Computed values

formula; symmetry; theory; result
CaMgO₆PbW; P2₁, monoclinic; r²SCAN+rVV10; "unit-cell volume 240.8 Å³; number of formula units Z 2"
PtW; Pmma, orthorhombic; MS-PBEl; "conventional cell volume (4 atoms) 60.12 Å³; volume per atom 15.03 Å³"
NbCoSi; Pnma; r²SCAN+rVV10; "volume of the conventional unit cell 157.3 Å³; number of formula units Z 4; volume per atom 13.10 Å³"
O₈PdPtRu₂; Immm, orthorhombic; PET-OMat-S (machine-learned potential); cell volume (Z = 2) 262.6 Å³
iridium(VI) oxide (IrO₃); Cmcm, orthorhombic; HSE06+D3; "cell volume V 194.9 Å³; number of formula units Z 4"
Bi₂NiO₆Si; R3, rhombohedral; GGA-PBEsol; "unit cell volume (hexagonal axes) 333.9 Å³; number of atoms in the cell 30"
In4TeS3; Pm; PET-MAD-S 1.6 (machine-learned potential); "cell volume 215.5 Å³; number of formula units Z 1"
Ni3Al6Si; R-3m; GGA-PBE; "unit cell volume (hexagonal axes) 866.4 Å³; number of formula units Z 6"
CdPbSTe; R3m, rhombohedral; SCAN; unit cell volume (hexagonal axes, Z = 6) 825.7 Å³
Ti2PtS4Se2; Cm; r²SCAN+D3(BJ); "cell volume 360.3 Å³; number of atoms in the cell 18"
B₂GeMgO₆; P3̄1c, trigonal; r²SCAN; "unit cell volume 175.6 Å³; number of formula units Z 2; volume per atom 8.780 Å³"
C₃Ir₆MnZn₅; Pmma, orthorhombic; GGA-PBE; "cell volume V 378.0 Å³; number of formula units Z 2; volume per atom 12.60 Å³"